First-principles data

CuAl2-type RhZr$_{2}$ was studied in HSEsol, where its unit cell volume (12 atoms) equals 233.3 Å³.
YCdNS in R$\bar{3}$m, no. 166 was studied in rVV10, where its volume of the conventional unit cell (hexagonal axes, 24 atoms) equals 480.3 Å³.
Within MEAM (force field), MnFe7 in I4/mmm is found to have a unit cell volume of 188.5 Å³, a number of atoms in the cell of 16 and a volume per atom of 11.78 Å³.
MgS in P6$_{3}$/mmc, no. 194 was studied in r2SCAN+rVV10, where its unit-cell volume equals 83.80 Å³ and its number of atoms in the cell equals 4.